First-principles data

Ba2MgC6O6N6 (No. 148), temperature: 600 K by r2SCAN meta-GGA -> frequency below which heat is carried (50%) 66 cm-1, frequency below which heat is carried (90%) 171 cm-1
Ag3NbSe4 (No. 215), temperature: 600 K by r2SCAN+rVV10 -> frequency below which heat is carried (50%) 19 cm-1, frequency below which heat is carried (90%) 49 cm-1